Within r2SCAN+rVV10, AgS3I in Pmna is found to have a cell volume V of 509.6 Å³ and a number of atoms in the cell of 20. cubic BaO₃Sn in #221 was studied in PBEsol, where its cell volume equals 70.70 Å³ and its number of formula units Z equals 1. BaIrCuZn intermetallic in #160 was studied in PBEsol, where its unit-cell volume (hexagonal axes) equals 265.1 Å³ and its number of formula units Z equals 3. Within HSE06, Ag2SiTe3 in Cmc21 is found to have a conventional cell volume of 734.2 Å³ and a number of formula units Z of 4. Within PBE, NdO₆PbTaZn in #216 is found to have a volume of the unit cell (40 atoms) of 524.9 Å³. O₆SbSnY in #14 was studied in HSE06, where its unit cell volume equals 447.5 Å³, its number of atoms in the cell equals 36 and its volume per atom equals 12.43 Å³. the barium zinc oxide Ba₃ZnO₄ in #65 was studied in PBEsol+U, where its unit cell volume (Z = 2) equals 299.2 Å³. Within r2SCAN+D4, Tl2O3 in Ia-3 is found to have a cell volume V of 1183 Å³ and a number of atoms in the cell of 80. AlMo₅ intermetallic in #65 was studied in PBEsol, where its volume of the conventional unit cell (Z = 2) equals 182.0 Å³. BiLaO₂Se in #11 was studied in MACE-MPA-0 (machine-learned potential), where its unit cell volume (10 atoms) equals 214.5 Å³ and its volume per atom equals 21.45 Å³. frohbergite (FeTe₂) was studied in SevenNet-0 (machine-learned potential), where its volume of the conventional unit cell equals 127.7 Å³, its number of formula units Z equals 2 and its volume per atom equals 21.29 Å³. Within revPBE, Ga8P3NAs4 in R3m is found to have a volume of the unit cell (hexagonal axes) of 1051 Å³ and a number of atoms in the cell of 48. YRhCuAu in Pmmm was studied in r²SCAN, where its unit cell volume (4 atoms) equals 67.56 Å³. ScNiAl in P-62m was studied in MACE-MPA-0 (machine-learned potential), where its unit cell volume equals 144.2 Å³ and its number of atoms in the cell equals 9. Within r²SCAN, TmMg₅In₃ intermetallic in #38 is found to have a volume of the unit cell (18 atoms) of 421.0 Å³. Within HISS+SOC, Cd₄S₃Te₂Zn in #160 is found to have a unit-cell volume (hexagonal axes, 30 atoms) of 825.2 Å³ and a volume per atom of 27.51 Å³. Pd2GeSi in Pmn21 was studied in PBEsol, where its conventional cell volume equals 121.4 Å³ and its number of formula units Z equals 2. Within r2SCAN+U, the manganese platinum oxide MnPtO₃ in #161 is found to have a unit cell volume (hexagonal axes) of 332.7 Å³, a number of atoms in the cell of 30 and a volume per atom of 11.09 Å³. Cs2EuV4O12 in P4/mmm was studied in r²SCAN, where its unit cell volume (Z = 1) equals 341.2 Å³. Within r²SCAN, Ta3Nb8 in C2/m is found to have a cell volume of 396.4 Å³ and a number of atoms in the cell of 22. Within PBEsol, Cu₂HgSSe₃Si in #8 is found to have a cell volume V of 338.8 Å³ and a number of formula units Z of 2. Within r²SCAN, Sc3CoCu2 in P4/mmm is found to have a unit cell volume (6 atoms) of 98.97 Å³. GeO₂ in #146 was studied in HSE06, where its volume of the unit cell (hexagonal axes, 27 atoms) equals 489.5 Å³. Within r²SCAN, W2Si in P4/nmm is found to have a unit-cell volume of 88.26 Å³ and a number of atoms in the cell of 6. Pd₂CuSn intermetallic in #25 was studied in MACE-MPA-0 (machine-learned potential), where its cell volume (Z = 2) equals 127.3 Å³. Within PBE, the scandium indium aluminum nitride Sc₂InAlN₄ in #12 is found to have a cell volume V of 178.8 Å³, a number of formula units Z of 2 and a volume per atom of 11.18 Å³. C₅H₅Br₂N in #29 was studied in rVV10, where its volume of the unit cell equals 677.6 Å³ and its number of formula units Z equals 4. NaSbV4O12 in P-1 was studied in PBEsol, where its cell volume V equals 255.1 Å³ and its number of atoms in the cell equals 18. Within r2SCAN+rVV10, AgAu in P4/mmm is found to have a unit cell volume (Z = 1) of 34.01 Å³. Within HSE06, the hafnium tantalum silicide HfTa₂Si₂ in #127 is found to have a volume of the unit cell of 162.1 Å³ and a number of formula units Z of 2. Within r²SCAN, CHf₂N₃Nb₂ in #25 is found to have a volume of the conventional unit cell (Z = 1) of 90.86 Å³ and a volume per atom of 11.36 Å³. the francium fluoride FrF₃ in #19 was studied in r²SCAN, where its volume of the conventional unit cell (Z = 4) equals 363.7 Å³ and its volume per atom equals 22.73 Å³.